Ba1 O21 V8 [P1̄, #2], nickel replacing vanadium, site 2i at 0.46 0.18 0.08 | r2SCAN with HSE06 band edges (remark: further charges may be stable) | number of unpaired electrons in the +3 charge state 2 | number of unpaired electrons in the +2 charge state 1 | number of unpaired electrons in the -2 charge state 3
Fr2 S2 Se1 V1 [C2/m, #12] | r2SCAN+rVV10 | magnetization M 0.00 μB per atom
Sr(NO3)2 [Pa-3], interstitial O | r2SCAN with HSE06 band edges | charge-state transition level (0/+) referenced to the VBM 1.74 eV | donor ionization energy (0/+) 4.14 eV | acceptor ionization energy (-/0) 3.71 eV | charge-state transition level (-/0) under the CBM 2.17 eV | charge-state transition level (2-/-) referenced to the VBM 4.32 eV | charge-state transition level (2-/-) under the CBM 1.56 eV
Al3 Au2 In1 [P4̄m2, #115] | r2SCAN | Al 3p electron count per atom (filled states) 2.2 | mean energy of the filled aluminum 3p states measured from the Fermi level -3.79 eV
Zn4B2S6O25 [P-3] | r2SCAN | enthalpy of formation -1.64 eV/atom
Al3 As4 In1 [P4̄3m, #215], holes | r2SCAN + spin-orbit coupling | Seebeck coefficient at 300 K and a carrier concentration of 1e+18 cm⁻³ 512 μV/K | Seebeck coefficient at 300 K and a carrier concentration of 1e+19 cm⁻³ 317 μV/K | Seebeck coefficient at 300 K and a carrier concentration of 1e+20 cm⁻³ 146 μV/K | Seebeck coefficient at 300 K and a carrier concentration of 1e+21 cm⁻³ 51 μV/K
Br8 K2 Nb1 Tl1 [P1̄, #2] | r2SCAN+rVV10 | enthalpy of formation -1.28 eV/atom
Ba1 O3 Sn2 [Cmcm, #63] | r2SCAN | ω_max 679 1/cm | ωLO,max at Γ 679 1/cm | mean phonon frequency 239 1/cm | Debye temperature from the mean phonon frequency 458 K | largest frequency gap in the phonon band structure 31 1/cm | zero-point energy correction 44.4 meV/atom
Sn(100) on SnO2(101) (rutile structure) | r2SCAN+rVV10 (remark: this method failed a lab check: a work of adhesion's change between two substrates) | work of separation W_sep 1.28 J m-2 | adhesion work (no more than twice the surface energy of the metal) 1.19 J m-2 | Young's contact angle 0 deg
SiGe [Pmma], at 3 GPa | HSE06 | calculated min. direct gap 1.144 eV
Ag1 P1 S4 Zn1 [Pna2₁, #33], zinc vacancy | r2SCAN with HSE06 band edges (remark: further charges may be stable) | ZPL of the conduction-band-to-defect transition (initial charge state -1) 2.28 eV | structural relaxation energy after a defect of charge -1 captures an electron 0.66 eV | ⟨ħω⟩ (e⁻ capture, initial q = -1) 42 meV | lower limit on the Huang–Rhys factor for electron capture by a center of charge -1 15.6 | classical energy barrier to non-radiative electron capture by the defect in charge state -1 1.01 eV | photoluminescence peak energy for radiative recombination of a conduction-band electron with the defect in charge state -1 1.63 eV
Br3 Ga1 In2 [Immm, #71] | r2SCAN+rVV10 | average Bader charge of In 0.72 e | average Bader charge of Ga 0.66 e | average Bader charge of Br -0.70 e